Computed values

A15 V3Ga in Pm-3n, +1.8% shear strain between [110] and [001]
functional: PBEsol
minimum optical phonon frequency ω_min at the Γ point (imaginary modes negative): 86.81 cm-1